Calculated properties

* LiRhO2 (Fd-3m): r2SCAN meta-GGA mean atoms-in-molecules (AIM) charge on Li 0.92 e, mean atoms-in-molecules (AIM) charge on Rh 1.30 e, mean atoms-in-molecules (AIM) charge on O -1.11 e
* yttrium carbodiimide (Y2(CN2)3) (R-3c, #167), La_Y defect: DD-RSH-CAM transition level (0/-2) above Ev 5.86 eV, transition level (0/-2) below Ec 0.88 eV